DFT results

crystal & symmetry & theory & remark & result & experiment \\
\hline
Cl6 Ir1 Rb2 & No. 225 & HSE06 hybrid DFT & - & theoretical least direct gap 1.41 eV & - \\
H6 Ir1 Na1 Ra1 & No. 216 & HSE06 hybrid DFT & - & theoretical least direct gap 4.56 eV; theoretical band gap with spin-orbit coupling 4.18 eV; theoretical least direct gap with spin-orbit coupling 4.25 eV & - \\
Hg1 I6 In2 Np1 & No. 146 & r2SCAN+U & - & theoretical least direct gap 0.54 eV; theoretical band gap with spin-orbit coupling 0.49 eV & - \\
As1 Ba1 H1 Li2 & No. 63 & HSE06 hybrid DFT & - & theoretical least direct gap 1.73 eV; theoretical band gap with spin-orbit coupling 1.69 eV & - \\
Cr3 Mg1 S8 V1 & No. 160 & HSE06 hybrid DFT & - & theoretical least direct gap 1.32 eV; density 3.31 g/cm³; energy above competing phases 96 meV/atom & - \\
As1 I1 Mg2 & No. 166 & HSE06 hybrid DFT & - & theoretical least direct gap 1.95 eV; theoretical band gap with spin-orbit coupling 1.11 eV; theoretical least direct gap with spin-orbit coupling 1.89 eV & - \\
Ba3 O9 Tc1 Y2 & No. 164 & HSE06 hybrid DFT & - & theoretical least direct gap 1.49 eV & - \\
Na1 Np3 Rb3 S8 & No. 166 & r2SCAN+rVV10 & - & theoretical least direct gap 1.14 eV; theoretical band gap with spin-orbit coupling 0.97 eV & - \\
In2 S5 Zn2 & No. 186 & r2SCAN+rVV10 & - & theoretical least direct gap 0.38 eV & optical gap = 2.65 eV (hexagonal, 77 K, from fundamental absorption edge) \\
Li1 N1 Se1 Th1 & No. 166 & HSE06 hybrid DFT & - & theoretical least direct gap 2.91 eV; theoretical band gap with spin-orbit coupling 2.65 eV; theoretical least direct gap with spin-orbit coupling 2.85 eV & - \\
Ag1 Fr1 Np1 Se3 & No. 63 & HSE06 hybrid DFT & - & theoretical least direct gap 1.86 eV & - \\
Dy1 K1 O2 & No. 166 & HSE06 hybrid DFT & 4f levels left out & theoretical least direct gap 5.66 eV & - \\
Fr1 La1 S2 & No. 166 & HSE06 hybrid DFT & - & theoretical least direct gap 3.45 eV; theoretical band gap with spin-orbit coupling 3.22 eV; theoretical least direct gap with spin-orbit coupling 3.35 eV & - \\
Mg3(BO3)2 & Pnnm & GW (G0W0@r2SCAN) & - & theoretical least direct gap 9.30 eV; quasiparticle weight at valence top 0.81; quasiparticle weight at conduction bottom 0.87 & - \\
Tl2PbMnO6 & R3 & HSE06 hybrid DFT & - & theoretical least direct gap 1.57 eV; theoretical band gap with spin-orbit coupling 1.42 eV & - \\
Ca3 H2 Sn1 & No. 63 & HSE06 hybrid DFT & - & theoretical least direct gap 0.55 eV; theoretical band gap with spin-orbit coupling 0.51 eV; theoretical least direct gap with spin-orbit coupling 0.51 eV & - \\